With r2SCAN+rVV10, we obtain for KTlHgSnTe₄ (I222) a hole effective mass along the b axis of 0.46 mₑ, an a-axis hole mass mh,a of 1.5 mₑ and a c-axis hole mass mh,c of 2.3 mₑ.